Computed values

Compound	Symmetry	System	Method	Result
Pd(AsF$_6$)$_2$	P-1	-	r2SCAN+rVV10	vibrational entropy at 50 K 36 J/(mol K); vibrational entropy at 100 K 102 J/(mol K); vibrational entropy at 200 K 228 J/(mol K); vibrational entropy at 298 K 333 J/(mol K); vibrational entropy at 600 K 558 J/(mol K); vibrational entropy at 1000 K 741 J/(mol K)
Ni$_3$N$_2$	R-3c	lattice fixed to that of Cr$_3$N$_2$	PBEsol+DMFT	electronic heat capacity coefficient 16.410 mJ/(mol K²)
ordered BaHg$_{0.5}$Cd$_{0.5}$Pb	P3m1	-	DFT (r2SCAN)	convex hull distance ΔE$_{hull}$ 5 meV atom⁻¹; cohesive energy E$_c$ 2.50 eV/atom; N(E$_F$) 0.08 per eV per atom; bare Sommerfeld coefficient 0.57 mJ/(mol K²); ρ$_{calc}$ 8.12 g/cm3; energy of formation including the spin-orbit interaction -0.662 eV/atom
chalcopyrite MgSnAs$_2$	I-42d	-	DFT (r2SCAN)	average linear CTE at 300 K 4.538 ×10⁻⁶ K⁻¹; macroscopic Grüneisen parameter at 300 K 0.524; heat capacity at constant pressure (300 K) 93.24 J/(mol K); third-law entropy at 298.15 K 138.04 J/(mol K)
CaSmCuO$_3$Cl	P4/nmm	-	DFT (r2SCAN)	vibrational entropy at 50 K 11.9 J/(mol K); vibrational entropy at 100 K 47.6 J/(mol K); vibrational entropy at 200 K 119.0 J/(mol K); vibrational entropy at 298 K 175.0 J/(mol K); vibrational entropy at 600 K 286.3 J/(mol K); vibrational entropy at 1000 K 373.1 J/(mol K)
MgZrPd$_4$Zn$_2$	P4/mmm	-	DFT (r2SCAN)	convex hull distance ΔE$_{hull}$ 25 meV atom⁻¹; cohesive energy E$_c$ 4.00 eV/atom; N(E$_F$) 0.43 per eV per atom; bare Sommerfeld coefficient 8.16 mJ/(mol K²); ρ$_{calc}$ 8.98 g/cm3
TaW3Mo8	Cmmm	-	DFT (r2SCAN)	convex hull distance ΔE$_{hull}$ 11 meV atom⁻¹; cohesive energy E$_c$ 6.45 eV/atom; N(E$_F$) 0.46 per eV per atom; bare Sommerfeld coefficient 13.0 mJ/(mol K²); ρ$_{calc}$ 13.07 g/cm3; energy of formation including the spin-orbit interaction -0.041 eV/atom
Ti3VCo4	P4/mmm	-	PBEsol+DMFT	electronic heat capacity coefficient 53.736 mJ/(mol K²)
FeNiZn	I4mm	-	DFT (r2SCAN)	convex hull distance ΔE$_{hull}$ 89 meV atom⁻¹; cohesive energy E$_c$ 3.68 eV/atom; N(E$_F$) 0.52 per eV per atom; bare Sommerfeld coefficient 3.66 mJ/(mol K²); ρ$_{calc}$ 8.44 g/cm3
Na$_8$TiAs$_4$	Fd-3m	-	DFT (r2SCAN)	vibrational entropy at 50 K 48 J/(mol K); vibrational entropy at 100 K 164 J/(mol K); vibrational entropy at 200 K 344 J/(mol K); vibrational entropy at 298 K 464 J/(mol K); vibrational entropy at 600 K 685 J/(mol K); vibrational entropy at 1000 K 849 J/(mol K)
ordered Sn$_{0.75}$Ge$_{0.25}$Te	R3m	-	r2SCAN+rVV10	density at 300 K 6.17 g/cm3; static bulk modulus B$_0$ 36 GPa; bulk modulus B at 0 K 36 GPa; bulk modulus B at 300 K 34 GPa; C$_p$(300 K) 49.8 J/(mol K); specific heat (300 K) 0.212 J/g·K
ScFe$_2$P$_2$	I4/mmm	-	DFT (r2SCAN)	convex hull distance ΔE$_{hull}$ 25 meV atom⁻¹; cohesive energy E$_c$ 4.87 eV/atom; N(E$_F$) 0.46 per eV per atom; bare Sommerfeld coefficient 5.35 mJ/(mol K²); ρ$_{calc}$ 5.75 g/cm3